First-principles data

When orthorhombic Ag2Se is calculated with DFT-r2SCAN, the colour CIELAB (L*) is 70, the colour CIELAB (a*) is -2, the colour CIELAB (b*) is -2 and the colour CIELAB (C*) is 3.
We ran DFT-r2SCAN on NiIr2Zn5 in I4/mmm and found that its colour CIELAB (L*) is 83, its colour CIELAB (a*) is -2, its colour CIELAB (b*) is 11 and its colour CIELAB (C*) is 11.
When SnInPt4Ba2 in No. 164 is calculated with DFT-r2SCAN, the colour CIELAB (L*) is 75, the colour CIELAB (a*) is 1, the colour CIELAB (b*) is 11 and the colour CIELAB (C*) is 11.
When MoCo2Zn in P4/mmm is calculated with DFT-r2SCAN, the colour CIELAB (L*) is 80, the colour CIELAB (a*) is 1, the colour CIELAB (b*) is 1 and the colour CIELAB (C*) is 2.